Computed values

crystal & functional & remark & vibrational contribution to the entropy at 300 K [k_B per atom] & zero-point vibrational energy [meV atom⁻¹] \\
\hline
Si$_{0.61}$Ba$_{0.26}$La$_{0.13}$O$_{1.37}$N$_{0.2}$ glass & r2SCAN+rVV10 & a learned potential made the glass & 2.31 & 85.3 \\
(TiO$_{2}$)$_{0.718}$(Nb$_{2}$O$_{5}$)$_{0.282}$ glass & r2SCAN+rVV10 & a learned potential made the glass & 2.19 & 73.4 \\
SnO$_{2}$–In$_{2}$O$_{3}$ glass (83.7 mol% SnO$_{2}$, 16.3 mol% In$_{2}$O$_{3}$) & r2SCAN+rVV10 & a learned potential made the glass & 2.44 & 66.8 \\
As$_{50}$Sb$_{14}$Se$_{36}$ glass (at.%) & r2SCAN+rVV10 & a learned potential made the glass & 5.02 & 25.6 \\
Hf$_{0.89}$Al$_{0.11}$O$_{1.8}$N$_{0.09}$ glass & r2SCAN+rVV10 & a learned potential made the glass & 2.37 & 69.7 \\
(SiO$_{2}$)$_{0.671}$(Y$_{2}$O$_{3}$)$_{0.22}$(CaO)$_{0.11}$ glass & r2SCAN+rVV10 & a learned potential made the glass & 2.06 & 86.2 \\
Si$_{0.52}$Y$_{0.28}$B$_{0.2}$O$_{0.74}$N$_{0.68}$ glass & r2SCAN+rVV10 & a learned potential made the glass & 1.72 & 100 \\
N$_{57.14}$Si$_{42.86}$ glass & r2SCAN+rVV10 & a learned potential made the glass & 1.158 & 112 \\
B$_{73}$H$_{27}$ glass (density 2.136 g/cm³) & r2SCAN+rVV10 & a learned potential made the glass; the glass is under strong stress; the alloy has partly unmixed & 0.672 & 167 \\
(Al$_{2}$O$_{3}$)$_{0.385}$(SiO$_{2}$)$_{0.519}$(Ta$_{2}$O$_{5}$)$_{0.096}$ glass & r2SCAN+rVV10 & a learned potential made the glass & 1.79 & 93.0 \\
(SnO$_{2}$)$_{0.663}$(MgO)$_{0.301}$(Ga$_{2}$O$_{3}$)$_{0.036}$ glass & r2SCAN+rVV10 & a learned potential made the glass & 2.26 & 69.8 \\
As$_{21}$Sb$_{46}$Se$_{33}$ glass (at.%) & r2SCAN+rVV10 & a learned potential made the glass & 5.35 & 22.0 \\
Si$_{28}$Te$_{72}$ glass (at.%) & r2SCAN+rVV10 & a learned potential made the glass & 5.17 & 28.7 \\
Si$_{0.68}$Ca$_{0.32}$O$_{0.61}$N$_{0.71}$ glass & r2SCAN+rVV10 & a learned potential made the glass & 1.72 & 95.1 \\
amorphous Si15Ge5Te45S35 & r2SCAN+rVV10 & a learned potential made the glass; the alloy has partly unmixed & 4.62 & 36.2 \\
As$_{25}$Te$_{57}$Se$_{18}$ glass (at.%) & r2SCAN+rVV10 & a learned potential made the glass & 5.77 & 20.1 \\